Computed values

At the r2SCAN+U level, MnBiO$_4$ (space group Cmcm, #63) shows an E(VB) − E(VB−1) in the spin channel of the valence-band maximum of 0.73 eV.
According to r2SCAN+U, CrLuF$_6$ (space group Fm$\bar{3}$m, #225) has an E(VB) − E(VB−1) in the spin channel of the valence-band maximum of 0.00 eV.
According to r2SCAN+U+rVV10, MnHgI$_3$ (space group P$\bar{1}$, #2) has an E(VB) − E(VB−1) in the spin channel of the valence-band maximum of 0.10 eV.
According to r2SCAN+U, MnNi$_3$Mg$_3$O$_8$ (space group R$\bar{3}$m, #166) has an E(VB) − E(VB−1) in the spin channel of the valence-band maximum of 0.00 eV.
According to r2SCAN+rVV10, MnCu$_2$SiTe$_4$ (space group I$\bar{4}$2m, #121) has an E(VB) − E(VB−1) in the spin channel of the valence-band maximum of 0.01 eV.
According to r2SCAN meta-GGA, Cm(BF$_4$)$_3$ (space group P6$_3$/m, #176) has an E(VB) − E(VB−1) in the spin channel of the valence-band maximum of 0.00 eV and a ΔE to VB top of opposite spin of 0.96 eV.
According to r2SCAN meta-GGA, CoYB$_2$ (space group Pnma, #62) has an E(VB) − E(VB−1) in the spin channel of the valence-band maximum of 0.15 eV.
According to r2SCAN meta-GGA, TcY$_3$K$_3$O$_8$ (space group R$\bar{3}$m, #166) has an E(VB) − E(VB−1) in the spin channel of the valence-band maximum of 0.08 eV.